Computed values

Task: estimate the RPBE result for NbNi3 (space group P21/m).
Answer: adsorption energy of O by RPBE -0.82 eV, adsorption energy of C by RPBE 2.21 eV and adsorption energy of C less that of O by RPBE 3.03 eV

Task: estimate the RPBE result for the (001) surface of Ta2Bi (space group P4/nmm) (slab: large).
Answer: adsorption energy of O by RPBE 0.94 eV

Q: What does RPBE give for a (112)-oriented surface of Ni5SnSi (space group P4/mmm)?
A: The adsorption energy of O by RPBE is -0.27 eV, the adsorption energy of CO by RPBE is -1.77 eV and the adsorption energy of O less that of CO by RPBE is 1.50 eV.

Q: What does RPBE give for a (001)-oriented surface of ThCr2Si2-type PuCo2Si2?
A: The adsorption energy of O by RPBE is -1.69 eV, the adsorption energy of N by RPBE is -1.37 eV and the adsorption energy of N less that of O by RPBE is 0.32 eV.

Q: What does RPBE give for a (010)-oriented surface of Hf2NbRh2B3 (space group Cmcm)?
A: The adsorption energy of O by RPBE is -0.68 eV, the adsorption energy of CO by RPBE is -1.42 eV and the adsorption energy of O less that of CO by RPBE is 0.74 eV.